GFN1-xTB (tight binding) run on W2S3Se (space group P3m1) finished: volume of the unit cell (12 atoms) = 209.1 Å³, volume per atom = 17.42 Å³
MACE-MPA-0 (machine-learned potential) run on Ga5NAs4 (space group I-4) finished: volume of the unit cell = 415.4 Å³, number of formula units Z = 2
revPBE+D3 run on bcc Rb finished: volume of the unit cell = 179.6 Å³, number of atoms in the cell = 2, volume per atom = 89.81 Å³
PET-OMAD-S (machine-learned potential) run on GaAlP2 (space group R-3m) finished: volume of the unit cell (hexagonal axes) = 492.9 Å³, number of formula units Z = 6
r²SCAN+rVV10 run on scandium sulfide (Sc6S7) (space group R-3) finished: volume of the unit cell (hexagonal axes, Z = 18) = 4441 Å³, volume per atom = 18.98 Å³
DFT-LDA run on FeB-type TiSi (space group Pnma) finished: volume of the unit cell = 113.2 Å³, number of atoms in the cell = 8, volume per atom = 14.15 Å³
r²SCAN+rVV10 run on SrAs4 (space group P41212) finished: volume of the unit cell = 589.6 Å³, number of atoms in the cell = 20
r²SCAN run on WRu4NiAl2 intermetallic (space group R-3m) finished: volume of the unit cell (hexagonal axes) = 322.7 Å³, number of formula units Z = 3
GGA-PBE run on Mg2SnSiO6 (space group R3) finished: volume of the unit cell (hexagonal axes) = 313.5 Å³, number of formula units Z = 3
GGA-PBEsol run on Hf4Se (space group Pm-3m) finished: volume of the unit cell = 115.5 Å³, number of formula units Z = 1, volume per atom = 23.09 Å³
r²SCAN run on Sc2SbSe (space group C2/m) finished: volume of the unit cell (Z = 2) = 182.9 Å³
r²SCAN run on Hf2Fe intermetallic (space group Fd-3m) finished: volume of the unit cell = 1752 Å³, number of atoms in the cell = 96, volume per atom = 18.25 Å³
SCAN run on tantalum molybdenum oxide (Ta2MoO8) (space group Cmm2) finished: volume of the unit cell (Z = 2) = 302.8 Å³
r²SCAN run on Mn3Fe3OsN7 (space group R3) finished: volume of the unit cell (hexagonal axes) = 468.7 Å³, number of formula units Z = 3
r²SCAN run on Zn6SiCl16 (space group I-43m) finished: volume of the unit cell (46 atoms) = 1220 Å³, volume per atom = 26.53 Å³
r²SCAN run on zirconium titanium arsenide (ZrTiAs2) (space group R3m) finished: volume of the unit cell (hexagonal axes) = 227.9 Å³, number of atoms in the cell = 12, volume per atom = 18.99 Å³
r²SCAN run on HfTa8Pt8AuGa9 (space group P31m) finished: volume of the unit cell (Z = 1) = 496.0 Å³
r²SCAN run on BeCd3Te3Se (space group R3m) finished: volume of the unit cell (hexagonal axes, Z = 3) = 722.2 Å³
r²SCAN run on hexagonal La2O3 (space group P-3m1) finished: volume of the unit cell (Z = 1) = 81.90 Å³, volume per atom = 16.38 Å³
r²SCAN run on orthorhombic LaRhO3 finished: volume of the unit cell = 250.8 Å³, number of atoms in the cell = 20
HSE12s run on Nb3Ru6InGa2 (space group Immm) finished: volume of the unit cell (Z = 2) = 354.0 Å³, volume per atom = 14.75 Å³
r²SCAN run on TiGe (space group P-3m1) finished: volume of the unit cell (8 atoms) = 162.9 Å³
HSE run on rubidium tantalum oxide (RbTaO3) (space group Pm-3m) finished: volume of the unit cell = 65.33 Å³, number of atoms in the cell = 5
PET-OMAD-S+D3(BJ) (machine-learned potential) run on indium gallium nitride (InGa4N5) (space group I-4m2) finished: volume of the unit cell = 238.5 Å³, number of atoms in the cell = 20, volume per atom = 11.92 Å³